tetragonal ordered Sn0.1Ge0.9 in I-4m2, Si dopant on a Sn site, substituted fraction x = 1/5
functional: r2SCAN
substitution energy E_sub: -0.2 eV

tetragonal Yb2MnSe4 in I4_1/amd, Cr dopant on a Mn site, substituted fraction x = 1/4
functional: MS-B86bl
remark: doubtful: it includes the strain energy of another functional's geometry
substitution energy E_sub: 1.6 eV

monoclinic Rb2Ag4S3 in C2/m, Br dopant on a S site (site 3 of 3), substituted fraction x = 1/12
functional: r2SCAN
substitution energy E_sub: 0.0 eV

tetragonal Zr2PtPdCu2In2 in P-4m2, Fe dopant on a Cu site (site 1 of 2), substituted fraction x = 1/8
functional: MACE-MPA-0 (machine-learned potential)
substitution energy E_sub: 0.6 eV

trigonal Pb3TiSn2O9 in P3m1, Bi dopant on a Pb site (site 3 of 3), substituted fraction x = 1/6
functional: PET-OMat-S (machine-learned potential)
substitution energy E_sub: 0.8 eV

Sn3Ge2S5Se5 in P1, P substituting for S (site 2 of 5), 1 in 10
functional: r2SCAN+D3(BJ)
substitution energy E_sub: 2.1 eV

cubic Mo6CoAg in Pm-3, In dopant on an Ag site, substituted fraction x = 1/4
functional: r2SCAN
remark: doubtful
substitution energy E_sub: -0.9 eV

orthorhombic La4P3F in Cmmm, Se dopant on a P site (site 2 of 2), substituted fraction x = 1/12
functional: r2SCAN+rVV10
remark: doubtful: the cells may differ in a second way, such as a distortion that only some of them made, so their differences needn't come from the stated change
substitution energy E_sub: -0.9 eV

trigonal PtNiCu2Al6 in P3m1, Si dopant on an Al site (site 6 of 6), substituted fraction x = 1/24
functional: r2SCAN+rVV10+SOC
remark: doubtful: it includes the strain energy of another functional's geometry
substitution energy E_sub: 0.9 eV

Y8C3NSe4 in R-3m, Cl substituting for Se (site 1 of 2), 1 in 8
functional: r2SCAN+D3(BJ)-ATM
remark: doubtful: it includes the strain energy of another functional's geometry
substitution energy E_sub: 0.1 eV

monoclinic PdNb2S6 in C2/m, Br dopant on a S site (site 2 of 3), substituted fraction x = 1/18
functional: HSE06+D3(BJ)
substitution energy E_sub: 0.3 eV

beta-Mn-type Mo3Al2C, Sn dopant on an Al site, substituted fraction x = 1/16
functional: AM05
remark: doubtful: it includes the strain energy of another functional's geometry
substitution energy E_sub: 1.2 eV

orthorhombic Co3Cu2Al8 in Cmmm, Ir dopant on a Co site (8-fold site), substituted fraction x = 1/6
functional: PBEsol
substitution energy E_sub: -0.9 eV

hexagonal CaPt4Ga6 in P-6m2, Hg dopant on a Ga site (5-fold site), substituted fraction x = 1/18
functional: SevenNet-0 (machine-learned potential)
remark: doubtful: it relaxed to a cell whose proportions differ from the given one's by over 8%
substitution energy E_sub: 1.2 eV

Ga3PAsSb in P3m1, Ge substituting for P (site 1 of 2), 1 in 8
functional: PET-OMat-S (machine-learned potential)
substitution energy E_sub: 0.7 eV

SnTe2 in P63mc, I substituting for Te (site 1 of 2), 1 in 16
functional: r2SCAN-L
remark: doubtful: it includes the strain energy of another functional's geometry
substitution energy E_sub: -0.8 eV

orthorhombic MgScInS4 in Imma, O dopant on a S site (next to 1 In, 1 Mg and 2 Sc), substituted fraction x = 1/16
functional: PBEsol
substitution energy E_sub: -1.5 eV

monoclinic TiNb10 in C2/m, Ta dopant on a Nb site (site 1 of 5), substituted fraction x = 1/30
functional: PBEsol
substitution energy E_sub: 0.0 eV

orthorhombic MgW2O6 in Pmn2_1, S dopant on an O site (site 1 of 4), substituted fraction x = 1/24
functional: PBEsol
substitution energy E_sub: 3.6 eV

TiGa2F8 in C2/m, Ge substituting for Ga, 1 in 6
functional: r2SCAN
substitution energy E_sub: 1.6 eV